Q: What does r2SCANh give for Nb2C in Pnma?
A: The unit cell volume is 167.6 Å³ and the number of atoms in the cell is 12.

Task: estimate the GGA-PBE result for corundum-type In2O3 in R-3c.
Answer: unit cell volume (hexagonal axes) 394.7 Å³ and number of atoms in the cell 30

Q: What does r2SCAN+U give for BaCo2Si2O7 in C2/c?
A: The unit cell volume (Z = 8) is 1277 Å³.

Task: estimate the MACE-MPA-0 (machine-learned potential) result for Y2CaSe4 in Fd-3m.
Answer: unit cell volume (Z = 8) 1758 Å³ and volume per atom 31.39 Å³

Task: estimate the PET-OMAD-S+D3(BJ) (machine-learned potential) result for InGa3SbAs3 in Pmm2.
Answer: unit cell volume (8 atoms) 195.8 Å³

Task: estimate the r2SCAN+U result for NiIrO4 in I41md.
Answer: unit cell volume 242.4 Å³ and number of formula units Z 4

Q: What does SevenNet-0 (machine-learned potential) give for OsAl2B2 in P4/mbm?
A: The unit cell volume is 104.1 Å³, the number of atoms in the cell is 10 and the volume per atom is 10.41 Å³.

Task: estimate the r²SCAN result for RbOH in Pnma.
Answer: unit cell volume (Z = 4) 207.5 Å³ and volume per atom 17.29 Å³

Q: What does LDA give for InAsO4 in Cmmm?
A: The unit cell volume is 131.6 Å³ and the number of atoms in the cell is 12.

Q: What does r2SCAN0 give for C15 ZrCo2 in Fd-3m?
A: The unit cell volume is 373.9 Å³, the number of formula units Z is 8 and the volume per atom is 15.58 Å³.

Task: estimate the TM result for wurtzite ZnS in P6_3mc.
Answer: unit cell volume 77.67 Å³ and number of formula units Z 2

Q: What does HSE give for ScRhCu4 in F-43m?
A: The unit cell volume is 324.6 Å³, the number of formula units Z is 4 and the volume per atom is 13.53 Å³.

Task: estimate the r2SCAN+rVV10 result for ScAuSi in P-6m2.
Answer: unit cell volume 105.0 Å³ and number of formula units Z 2

Task: estimate the r²SCAN result for KSm3Cu8Si6As2 in P4/mmm.
Answer: unit cell volume 343.4 Å³ and number of atoms in the cell 20

Q: What does GGA-PBEsol give for SnSi11 in Pmm2?
A: The unit cell volume (12 atoms) is 252.7 Å³.

Task: estimate the GGA-PBEsol result for CaRu2P2 in I4/mmm.
Answer: unit cell volume (10 atoms) 156.6 Å³ and volume per atom 15.66 Å³

Task: estimate the HSE06+D3 result for Al2Ga4SeS5 in Cm.
Answer: unit cell volume (Z = 2) 544.4 Å³

Q: What does r²SCAN give for Th3TlC in Pm-3m?
A: The unit cell volume (Z = 1) is 132.2 Å³.

Q: What does GGA-PBEsol give for Nb6CN2 in P312?
A: The unit cell volume is 119.5 Å³ and the number of atoms in the cell is 9.

Q: What does r²SCAN give for Ti2CrAg in P4/mmm?
A: The unit cell volume is 64.36 Å³, the number of formula units Z is 1 and the volume per atom is 16.09 Å³.

Task: estimate the r²SCAN result for Y4RuIr2 in R-3m.
Answer: unit cell volume (hexagonal axes, Z = 3) 468.3 Å³

Task: estimate the r²SCAN result for ThCu2Al5 in Immm.
Answer: unit cell volume 273.1 Å³, number of formula units Z 2 and volume per atom 17.07 Å³

Q: What does EAM (force field) give for Zr2CoCu in Pm (remark: doubtful: it relaxed to a cell whose proportions differ from the given one's by over 8%)?
A: The unit cell volume is 64.92 Å³, the number of formula units Z is 1 and the volume per atom is 16.23 Å³.

Q: What does HSE give for Lu5AlTeO12 in C2?
A: The unit cell volume is 469.3 Å³ and the number of atoms in the cell is 38.

Task: estimate the PET-OMat (a learned potential that was trained on PBE), at its own relaxed structure and not DFT's result for L21 Co2TiGa.
Answer: unit cell volume (16 atoms) 197.6 Å³

Q: What does GGA-PBEsol give for CaAgGaSb2 in P3m1?
A: The unit cell volume (Z = 1) is 130.3 Å³ and the volume per atom is 26.06 Å³.

Q: What does r²SCAN give for TaV2Ir in P4_2/mmc?
A: The unit cell volume is 118.2 Å³ and the number of atoms in the cell is 8.

Task: estimate the r²SCAN result for Ge3Si3C2 in Pmm2.
Answer: unit cell volume 126.8 Å³ and number of formula units Z 1

Q: What does BEEF-vdW give for CaPd2Ga3 in P6/mmm?
A: The unit cell volume is 112.0 Å³, the number of atoms in the cell is 6 and the volume per atom is 18.67 Å³.

Task: estimate the HSE result for BaPdInZn2 in I4mm.
Answer: unit cell volume 241.0 Å³ and number of atoms in the cell 10

Task: estimate the LDA result for CuSnO2 in P4mm (remark: doubtful: it relaxed to a cell whose proportions differ from the given one's by over 8%).
Answer: unit cell volume (Z = 1) 54.12 Å³

Q: What does r2SCAN+rVV10 give for Hf2SnS3Se3 in R3?
A: The unit cell volume (hexagonal axes, 27 atoms) is 660.2 Å³ and the volume per atom is 24.45 Å³.